DFT results

Within r2SCAN, a (101̄) slab of Mg₃ZnO₄ [Cm, #8] (terminated by Mg₂O₂ over MgZnO₂, from the bulk band edges) is found to have a surface IP of 5.6 eV.
A (021) slab of CsUVO₆ [P2₁/c, #14] (terminated by O (out of CsUV₂O₉) over CsUV₂O₈ (out of CsUV₂O₉) and O, from the bulk band edges) was studied in HSE06, where its surface IP equals 7.6 eV.
A (100) slab of HgCd₂SeS₂ [Cmc2₁, #36] (terminated by CdS over CdS, from the bulk band edges) was studied in HSE06, where its surface IP equals 6.4 eV.
Within HSE06, a (112̄0) slab of Ca₃CoIrO₆ [R3̄c, #167] (terminated by 2 Ca over 2 O, from the bulk band edges) is found to have a surface IP of 3.9 eV.